Computed values

Sc3Mn2Pd (P4/mmm) by PBEsol → unit cell volume 97.69 Å³, number of formula units Z 1